LaMnInS3 (Pnma) was studied in r2SCAN, where its distance to the next valence band of its spin equals 0.00 eV. C8H9F8N4NiSb (P4/nmm) was studied in r2SCAN+rVV10, where its distance to the next valence band of its spin equals 0.00 eV. Tl2PaI2Cl4 (C2/m) was studied in r2SCAN+rVV10, where its distance to the next valence band of its spin equals 1.94 eV and its distance to the valence top of the other spin equals 1.96 eV. Within r2SCAN, Sr2CuO2F2 (I4/mmm) is found to have a distance to the next valence band of its spin of 1.24 eV. Within r2SCAN, SrGdO(BO3) (Pnma) is found to have a distance to the next valence band of its spin of 0.00 eV. Tl4La3CeS8 (R-3m) was studied in r2SCAN+rVV10, where its distance to the next valence band of its spin equals 1.03 eV and its distance to the valence top of the other spin equals 1.02 eV. Ca4NpN4 (C2/m) was studied in r2SCAN, where its distance to the next valence band of its spin equals 0.07 eV. Cs3AmF7 (Cm) was studied in r2SCAN, where its distance to the next valence band of its spin equals 0.10 eV and its distance to the valence top of the other spin equals 0.99 eV. Ba4Cu3SnO9 (Pm-3n) was studied in r2SCAN, where its distance to the next valence band of its spin equals 0.00 eV. Li2CoSnS4 (Pc) was studied in r2SCAN, where its distance to the next valence band of its spin equals 0.01 eV.